crystal & symmetry & case & method & result \\
\hline
LaNi2Al & R-3m, #166 & - & r2SCAN & imaginary part of the interband dielectric function at 0.5 eV 39; imaginary part of the interband dielectric function at 0.75 eV 23; imaginary part of the interband dielectric function at 1 eV 25; imaginary part of the interband dielectric function at 1.25 eV 23; imaginary part of the interband dielectric function at 1.5 eV 23; imaginary part of the interband dielectric function at 2 eV 16 \\
CuAlHfS4 & Imma, #74 & - & r2SCAN & pressure coefficient of the band gap dE_g/dP -26.5 meV/GPa; calculated dE_g/d ln V 2.44 eV; calculated V(∂Eg^dir/∂V) 2.44 eV; bulk modulus (K) 92.0 GPa \\
K3NaPa2Se6 & C2/m & - & r²SCAN+rVV10 shifted to the HSE06 gap & long-wavelength limit of the optical refractive index n∞ 2.16; optical dielectric constant 4.66; refractive index at 589 nm 2.32; zero-frequency electronic birefringence Δn(0) 0.142; Δn at 589 nm 0.255; absorption threshold for vertical transitions at α = 1 μm⁻¹ 2.16 eV \\
CaCo2GeN & Cmcm, #63 & - & r2SCAN & unsigned quadrupole coupling constant (QCC) of Co 57.6 MHz; highest NQR transition frequency for Co 12.2 MHz; Vzz(Ge) 5.46 ×10²¹ V/m²; Ge quadrupolar asymmetry parameter ηQ 0.13; unsigned quadrupole coupling constant (QCC) of Ge 25.9 MHz; highest NQR transition frequency for Ge 4.31 MHz \\
K2GeSe3 & P-1 & Sb on Ge's site & r²SCAN+rVV10 with HSE06 band edges & ZPL energy for hole capture by the -1 charge state 1.48 eV; reorganisation energy λ for hole capture by a centre of charge -1 0.54 eV; average phonon energy ⟨ħω⟩ for hole trapping at a defect of charge -1 16 meV; lower bound on the electron–phonon coupling strength (Huang–Rhys S) for hole capture at defect charge -1 33.6; classical energy barrier for hole capture by multiphonon emission at charge -1 0.41 eV; PL band maximum ħω_max for radiative capture of a VBM hole in charge state -1 0.94 eV \\
Cu2CdGeSe2S2 & Fmm2, #42 & (111) surface plane, terminated by a half-occupied layer of Cd, with S beneath, from the bulk band edges & HSE06 & surface EA 4.60 eV \\
KNaHfF6 & P312, #149 & - & SevenNet-0 (machine-learned potential) & lowest ω_opt(Γ) (< 0 if imaginary) 66.46 cm⁻¹ \\
Ba2Sr3Sb4 & P21/c, #14 & - & r²SCAN+rVV10 & hole effective mass at 19° from the a axis 0.57 m₀; mh at 19° to the (001) plane normal 1.4 m₀; b-axis hole mass mh,b 1.9 m₀ \\
Bi3InS6 & P21/m, #11 & - & DD-r²SCANH with spin-orbit coupling & calculated electronic band gap 1.42 eV \\
LuScZnIn & I4/mmm, #139 & (110) biaxial strain, ε = +1.5% & HISS+SOC & cell volume per atom 22.0 Å3/atom \\
SmPoCl & P4/nmm, #129 & - & r²SCAN+rVV10 shifted to the HSE06 gap & long-wavelength limit of the optical refractive index n∞ 3.11; optical dielectric constant 9.66; refractive index at 589 nm 3.68; zero-frequency electronic birefringence Δn(0) 0.290; Δn at 589 nm 0.569; absorption threshold for vertical transitions at α = 1 μm⁻¹ 1.06 eV \\
La6Bi3As2Se & C2/m & - & r²SCAN+rVV10 & lanthanum 5d density of states at the Fermi energy per eV per lanthanum atom 0.35; lanthanum 4f density of states at the Fermi energy per eV per lanthanum atom 0.048; bismuth 6s density of states at the Fermi energy per eV per bismuth atom 0.001; bismuth 6p density of states at the Fermi energy per eV per bismuth atom 0.076; arsenic 4s density of states at the Fermi energy per eV per arsenic atom 0.001; arsenic 4p density of states at the Fermi energy per eV per arsenic atom 0.050 \\
K3NaVCl6 & R-3c, #167 & - & r²SCAN+U+rVV10 & calculated electronic band gap 3.53 eV \\
La3Au3Bi4 & I-43d & (110) surface, ending in 2 Bi over LaAu, from the bulk band edges & r²SCAN+rVV10 & surface ionisation energy 4.78 eV \\
Hf6FeSi2 & P-62m & - & r2SCAN & mean Fe spin magnetic moment including the spin polarization it induces 2.31 μ_B \\
ordered Mg0.5Zn0.5V2O5 & Amm2, #38 & - & r²SCAN+U shifted to the HSE06 gap & absorption threshold for vertical transitions at α = 1 μm⁻¹ 3.69 eV; calculated absorption onset relative to the band gap 0.12 eV; absorption threshold for vertical transitions at α = 10 μm⁻¹ 4.13 eV; absorption coefficient at 589 nm from direct transitions 0.00 per μm; limiting efficiency of a 0.5-micrometre-thick solar cell based on the direct absorption spectrum 0.6 % \\